Calculations on LiS8 in Cm with DFT (PBEsol) yield a unit-cell volume of 374.3 Å³ and a number of atoms in the cell of 18.

Calculations on AlNi4 in I4/m with EAM (force field) yield a unit-cell volume (Z = 2) of 117.9 Å³ and a volume per atom of 11.79 Å³.

Calculations on Au3PdKC6N6 in P312 with DFT (PBEsol) yield a unit-cell volume of 300.5 Å³ and a number of formula units Z of 1.

With r2SCAN meta-GGA, we obtain for CuGa3P2S2 in P-4m2 a unit-cell volume of 155.5 Å³, a number of formula units Z of 1 and a volume per atom of 19.44 Å³.

With r2SCAN meta-GGA, we obtain for Ir4WV3 in Imm2 a unit-cell volume of 223.9 Å³ and a number of atoms in the cell of 16.

With DFT (PBEsol), we obtain for SrZrF6 in Fm-3m a unit-cell volume (32 atoms) of 687.3 Å³ and a volume per atom of 21.48 Å³.

With DFT (PBEsol), we obtain for OsPAs in Pmn21 a unit-cell volume of 93.99 Å³ and a number of formula units Z of 2.

Calculations on L12-ordered PdFe3 with SevenNet-l3i5 (machine-learned potential) yield a unit-cell volume of 52.13 Å³ and a number of formula units Z of 1.

Calculations on InAgMg2S4 in Cm with PET-OMAD-S (machine-learned potential) yield a unit-cell volume of 369.9 Å³ and a number of atoms in the cell of 16.

Calculations on CdS in P6_3mc with PET-MAD-S 1.6 (machine-learned potential) yield a unit-cell volume of 202.8 Å³ and a number of formula units Z of 4.

With DFT (PBEsol), we obtain for Hf2ZrSiO8 in Imm2 a unit-cell volume of 270.3 Å³ and a number of formula units Z of 2.

With LDA+U, we obtain for TiTl2F6 in P-3m1 a unit-cell volume (9 atoms) of 132.5 Å³.